We ran DFT-HSE06 on L12 InNi3 (+2% [110] uniaxial strain) and found that its atomic volume is 13.0 Å^3/atom. We ran DFT-r2SCAN on Be2Ho2SiO7 [P-421m, #113] and found that its averaged Ho self-IFC is 238 N/m, its averaged Be self-IFC is 284 N/m, its averaged Si self-IFC is 758 N/m and its averaged O self-IFC is 294 N/m. We ran r2SCAN+D3(BJ) on SeTe2 [P1, #1] ((001)-plane biaxial strain: +0.5%) (remark: without LO-TO splitting) and found that its top zone-centre optical mode is 177 cm^-1. We ran DFT-r2SCAN on Hf2FePtSb2 (hafnium iron platinum antimonide) [I-42d, #122] (at a temperature of 600 K) and found that its lattice thermal conductivity is 4.8 W/m·K, its κ_lat without phonon-isotope scattering is 4.8 W/m·K, its phonon thermal conductivity κph in grains of size 100 nm is 3.3 W/m·K, its lattice thermal diffusivity (D_lat) is 2.3 mm²/s, its CV/V is 2.06 MJ/(m³ K) and its heat-capacity-weighted relative anharmonic linewidth (% of phonon frequency) is 1.2. We ran r2SCAN-L on Na3ScF6 (sodium hexafluoroscandate) [P21/c, #14] (remark: doubtful: it includes the strain energy of another functional's geometry) and found that its E_form is -3.39 eV atom⁻¹. We ran DFT-r2SCAN on V2W3Ru intermetallic [I41/amd, #141] and found that its atomic volume is 14.7 Å^3/atom. We ran DFT-r2SCAN on Zr2NbMn9 intermetallic [R-3m, #166] and found that its shear modulus G is 68.0 GPa, its Young's modulus of elasticity is 160 GPa, its Poisson's coefficient ν is 0.18, its density ρ is 6.83 g/cm^3, its bulk modulus of elasticity is 83.2 GPa and its elastic anisotropy (universal index) is 0.03. We ran DFT-r2SCAN on Mg3BN3 (magnesium boron nitride) [P4/mmm, #123] ((001)-plane biaxial strain: +1.6%) and found that its strain perpendicular to the (001) plane is -0.566 %.